Within PET-OMat-S (machine-learned potential), AgYTe2 (R3m) is found to have a minimum optical phonon frequency ω_min at the Γ point (imaginary modes negative) of 22.36 1/cm. the Ta-V-Sn compound TaVSn₂ (I4mm) (at 2 GPa) was studied in PET-OMAD-S (machine-learned potential), where its minimum optical phonon frequency ω_min at the Γ point (imaginary modes negative) equals 71.66 1/cm. Within r2SCAN meta-GGA, BaSb₂O₆ (barium antimonate) (P4/mmm) ((001) in-plane biaxial strain of +2%) is found to have a minimum optical phonon frequency ω_min at the Γ point (imaginary modes negative) of 118.3 1/cm. the lithium molybdenum selenide Li₂MoSe₄ (Fd3̄m) was studied in GGA-PBEsol, where its minimum optical phonon frequency ω_min at the Γ point (imaginary modes negative) equals 42.24 1/cm. CsRb₂At₃ (P3̄m1) ((0001) in-plane biaxial strain of -0.5%) was studied in r2SCAN meta-GGA, where its minimum optical phonon frequency ω_min at the Γ point (imaginary modes negative) equals 29.96 1/cm, its average electronic part of the relative permittivity equals 2.898, its zero-frequency electronic refractive index (directional average) equals 1.702 and its optical anisotropy Δn (n_e − n_o) equals 0.004. Within HISS, α-gallium nitride is found to have a minimum optical phonon frequency ω_min at the Γ point (imaginary modes negative) of 152.2 1/cm. Within HSE06 hybrid DFT, Ca6InGaO2 (Fm-3m) is found to have a minimum optical phonon frequency ω_min at the Γ point (imaginary modes negative) of 52.66 1/cm. LaZnPO (R3̄m) (-4.5% [112̄0] uniaxial strain) was studied in MACE-MPA-0 (machine-learned potential), where its minimum optical phonon frequency ω_min at the Γ point (imaginary modes negative) equals 74.65 1/cm. Within r2SCAN meta-GGA, InAl₄N₄As (R3m) is found to have a minimum optical phonon frequency ω_min at the Γ point (imaginary modes negative) of 71.06 1/cm. the thallium indium chloride TlInCl₃ (R3) ((0001) in-plane biaxial strain of -0.75%) was studied in GGA-PBEsol, where its minimum optical phonon frequency ω_min at the Γ point (imaginary modes negative) equals 32.79 1/cm, its average electronic part of the relative permittivity equals 4.316 and its zero-frequency electronic refractive index (directional average) equals 2.078. Within GGA-PBEsol, trigonal barium disilicide ((101̄0) in-plane biaxial strain of -0.75%) is found to have a minimum optical phonon frequency ω_min at the Γ point (imaginary modes negative) of 146.1 1/cm. the Cu-Au-In compound Cu₂AuIn (P4/mmm) was studied in PET-OMat-S (machine-learned potential), where its minimum optical phonon frequency ω_min at the Γ point (imaginary modes negative) equals 59.86 1/cm.